{"compound": "Ge4TeSe3", "space_group": "R3m", "method": "DFT-HSE06", "remark": "doubtful: it includes the strain energy of another functional's geometry", "mixing enthalpy with respect to R3m GeTe and R3m GeSe [meV/atom]": 23.16}